DFT results

Ta2Se (P4/nmm) by r²SCAN => superconducting T$_{c}$ for a Coulomb pseudopotential of 0.10 10 K, superconducting T$_{c}$ for a Coulomb pseudopotential of 0.16 7.3 K
CuGa$_{4}$IrY$_{2}$ (Amm2) by r²SCAN => unscreened intraband plasma energy 3.74 eV, smallest eigenvalue of the unscreened plasma frequency tensor 2.72 eV, first (lowest) plasmon energy 14.65 eV, fraction of incident sunlight absorbed by an opaque specimen 46 %, T$_{vis}$ of a 10 nm film 24 %, spectral extent of optical hyperbolicity 0.00 eV
MgCuAgZn (F-43m) by r²SCAN => Re ε$_{r}$ at 633 nm wavelength -11, imaginary dielectric function ε$_{2}$(633 nm) 3.2
Y2PtSi3 (P6/mmm), neutral Pt vacancy, Pt-rich by r²SCAN => unrelaxed E$_{form}$ 3.27 eV, change in net magnetic moment 0.0 Bohr magnetons
(1 1 0)-oriented AlAuTa$_{2}$ surface (P4/mmm), 8.1 Å slab by r²SCAN => DOS within ~0.2 eV of E$_{F}$ 0.481 states/eV per atom
CuNiY (Pmma) by r²SCAN => CIE 1976 lightness 81, colour parameter a* 0.00, CIE 1976 b* coordinate 3, colour coordinate C* (CIELAB) 3
ordered CuIn$_{0.5}$Al$_{0.5}$S$_{2}$ (I$\bar{4}$) by r²SCAN => bulk modulus 78 GPa
half-Heusler FeSbTa by r²SCAN => vibrational free energy at 50 K 36 meV per atom, vibrational free energy at 100 K 33 meV per atom, vibrational free energy at 200 K 18 meV per atom, vibrational free energy at 298 K -8 meV per atom, vibrational free energy at 600 K -130 meV per atom, vibrational free energy at 1000 K -350 meV per atom
Zr3TaSi4Te4 (I4mm) by r2SCAN+rVV10 (remark: doubtful) => mixing enthalpy with respect to P4/nmm TaSiTe and P4/nmm ZrSiTe 8.107 meV per atom
RhAu2Bi8 (C2/m) by r2SCAN+rVV10 => ρλ product along the least favorable axis 26.9 ×10⁻¹⁶ Ω m²
vanadium dioxide (C2/c) by r2SCAN+U => formation energy relative to the convex hull 22 meV per atom, ρ$_{calc}$ 3.85 g/cm^3; vs expt.: VO2 (P21/c): density = 4.65 g/cm³
AgPbSeF (P4/nmm) by DFT-LDA (remark: doubtful: it includes the strain energy of another functional's geometry) => formation energy from the elements -1.1 eV atom⁻¹
KMgScS3 (P21/m) by r2SCAN+rVV10 => formation energy relative to the convex hull 108 meV per atom, cohesive energy 4.53 eV atom⁻¹, ρ$_{calc}$ 2.33 g/cm^3
molybdenum dinitride (P6$_{4}$22) by r²SCAN (remark: doubtful: two programs disagree under PBEsol) => formation energy from the elements -0.1 eV atom⁻¹
Sr2PtIrO6 (C2/m), (31-1) surface, ending in O over O, O and Sr by r²SCAN => directionally averaged tensile surface stress 0.8 N/m
Ga$_{3}$Mg$_{3}$PdPt$_{2}$ (P$\bar{6}$2m) by r²SCAN => absorptive part of the interband relative permittivity at 3 eV 4.7, absorptive part of the interband relative permittivity at 5 eV 6.4
As$_{2}$I$_{8}$Pb (P$\bar{1}$) by r2SCAN+rVV10 => calculated E$_{g}$^dir (with SOC) 1.54 eV
weberite-type La3TaO7 (Cmcm) by r²SCAN => hole mass along the b-axis 1.1 m_0, hole eff. mass (a direction) 3.8 m_0, m$_{h}$* along c 5.6 m_0
AsAt3 (R-3), at 6 GPa by r2SCAN+D3(BJ) => lowest ω$_{opt}$(Γ) (< 0 if imaginary) 42.42 cm⁻¹
3R-molybdenum disulfide (R3m), +2.4% shear deformation between [1$\bar{1}$00] and [0001] by rVV10 => lowest ω$_{opt}$(Γ) (< 0 if imaginary) 268.5 cm⁻¹
Al$_{2}$BaMgRh (P4/mmm) by r²SCAN => ρλ product along the least favorable axis 40.8 ×10⁻¹⁶ Ω m², current spin polarization 31 %
Mn$_{4}$NbTi (F$\bar{4}$3m) by MACE-MPA-0 (machine-learned potential) => V/N 13 A^3/atom
GaAl7N8 (Cm), C on N's site, site 2a at 0.81 0 1 by HSE => zero-phonon line for electron capture in charge state 0 3.68 eV, Franck–Condon shift for electron capture at charge 0 0.73 eV, average phonon energy ⟨ħω⟩ for electron trapping at a defect of charge 0 73 meV, Huang–Rhys factor S (lower bound, electron capture, q = 0) 10.0, classical nonradiative multiphonon (NMP) barrier for electron capture in charge state 0 2.96 eV, emission peak energy for radiative electron capture in charge state 0 2.95 eV
Ti3Si2 (P4/mbm), W substituting for Ti (4-fold site), 1 in 18 by GGA-PBEsol => DOS within ~0.4 eV of E$_{F}$ 0.700 states/eV per atom